Computed values

According to hybrid DFT (HSE06), interstitial nitrogen (Nᵢ) in m-hafnium(IV) oxide (remark: N_i can rearrange into a lower defect) has a net spin moment (charge +3) of 0 μB, a net spin moment (charge +2) of 1 μB, a net spin moment (charge +1) of 0 μB, a net spin moment (charge 0) of 1 μB and a net spin moment (charge -1) of 0 μB. According to r2SCAN+U+rVV10, CoUI6 (space group P-1) has an energy of formation of -0.75 eV per atom. According to PET-OMat-S (machine-learned potential), Ta₂In (space group I4/mmm) has an energy of formation of 0.12 eV per atom. According to r2SCAN shifted to the HSE06 gap, CsY(NH2)4 (space group C2/c) has a refractive index at 589 nm (at 40° from a) of 1.65, a refractive index at 589 nm (at 18° from c) of 1.68 and a refractive index at 589 nm (along b) of 1.69. At the DFT (r2SCAN) level, TiSiC2 (space group R3m) shows a lattice constant a of 3.184 Å, a lattice constant c of 31.97 Å, a density of 3.550 g/cm³, a mean distance to the nearest neighbour of 1.936 Å, a shortest distance from Si to its first shell of neighbours of 1.883 Å and a longest distance from Si to its first shell of neighbours of 1.936 Å. At the r2SCAN+U level, NiW₂O₆ (space group Pnnm) shows an energy of formation of -1.96 eV per atom. According to G0W0+BSE, C4H11NO2S (space group Pmn21) (+3.38% shear strain between [100] and [001]) has a binding energy of the lowest direct exciton of 1.668 eV, an energy of the lowest bright exciton of 8.001 eV and a refractive index at 589 nm with excitons of 1.603. According to DFT (r2SCAN), a (100) slab of ordered Cd₀.₂₅Zn₀.₇₅Te (space group P-43m) has a surface energy of 0.39 J/m². According to hybrid DFT (HSE06), SbOF₃ (space group P4₂/mnm) has a calculated band gap of 4.15 eV. According to DFT (r2SCAN), Rb3NdV2O8 (space group P-3m1) (remark: 4f levels left out) has an energy above hull of 0.0 meV/atom and a density of 4.10 g/cm³. According to HSE06 + SOC, holes in MgAl2Cl8 (space group C2/c) (remark: The holes are so heavy that they may hop rather than move in bands, which the calculation assumes) has a Seebeck coefficient at 300 K (doping 1e+18 per cm³) of 744 μV/K, a Seebeck coefficient at 300 K (doping 1e+19 per cm³) of 546 μV/K, a Seebeck coefficient at 300 K (doping 1e+20 per cm³) of 348 μV/K and a Seebeck coefficient at 300 K (doping 1e+21 per cm³) of 152 μV/K. At the DFT (r2SCAN) level, In₄Ga₄Sn (space group I4/mmm) shows a colour CIELAB (L*) of 95, a colour CIELAB (a*) of 1, a colour CIELAB (b*) of -1 and a colour CIELAB (C*) of 1.